| formula | symmetry | theory | result |
|---|---|---|---|
| CaNiO<sub>3</sub> | P6<sub>3</sub>/mmc | r²SCAN+U | calcium electric field gradient (V<sub>zz</sub>) 3.74 ×10²¹ V/m²; EFG asymmetry (Ca) 0.00; absolute value of eQV_zz/h at the calcium nucleus 3.69 MHz; frequency of the uppermost Ca NQR line 0.790 MHz; nickel electric field gradient (V<sub>zz</sub>) 1.59 ×10²¹ V/m²; EFG asymmetry (Ni) 0.00 |
| Ti<sub>4</sub>AlC<sub>2</sub>Bi | P-6m2 | DFT (r2SCAN) | aluminum electric field gradient (V<sub>zz</sub>) -4.97 ×10²¹ V/m²; EFG asymmetry (Al) 0.00; absolute value of eQV_zz/h at the aluminum nucleus 17.6 MHz; frequency of the uppermost Al NQR line 5.29 MHz; carbon electric field gradient (V<sub>zz</sub>) 0.24 ×10²¹ V/m²; EFG asymmetry (C) 0.00 |